Computed values

[r²SCAN+U] FeV3O8 in C2, #5: other spins edge below the valence band top = 2.63 eV, other spins edge above the conduction band bottom = 0.89 eV
[r²SCAN+U] RbMgPuBr6 in P-31c, #163: other spins edge below the valence band top = 1.12 eV, other spins edge above the conduction band bottom = 1.72 eV
[r²SCAN+U] Cs2RbNpCl6 in P21/c, #14: other spins edge below the valence band top = 2.44 eV, other spins edge above the conduction band bottom = 0.71 eV
[r²SCAN+U] Ni2CrV3(PO4)6 in P1, #1: other spins edge below the valence band top = 1.76 eV, other spins edge above the conduction band bottom = 0.98 eV
[r²SCAN+U] MnScO3 in P63cm, #185: other spins edge below the valence band top = 0.52 eV, other spins edge above the conduction band bottom = 0.59 eV
[r²SCAN+U] NpBrCl2 in Cc, #9: other spins edge below the valence band top = 1.95 eV, other spins edge above the conduction band bottom = 0.77 eV
[r²SCAN+U] Mn3Fe2O8 in Pmn21, #31: other spins edge below the valence band top = 1.50 eV, other spins edge above the conduction band bottom = 1.58 eV
[r²SCAN+rVV10] C20H20N2NiO10 in P-1, #2: other spins edge below the valence band top = 0.09 eV, other spins edge above the conduction band bottom = 0.03 eV
[r²SCAN+rVV10] EuGe3I8 in P3m1, #156: other spins edge below the valence band top = 1.89 eV, other spins edge above the conduction band bottom = 0.00 eV
[r²SCAN+rVV10] RbRe2O2F9 in P2/c, #13: other spins edge below the valence band top = 0.02 eV, other spins edge above the conduction band bottom = 0.02 eV
[r²SCAN+U] Rb2UCl4F2 in C2/m, #12: other spins edge below the valence band top = 1.76 eV, other spins edge above the conduction band bottom = 0.66 eV
[r²SCAN+U] LiAgMnCl6 in P-31c, #163: other spins edge below the valence band top = 0.14 eV, other spins edge above the conduction band bottom = 2.30 eV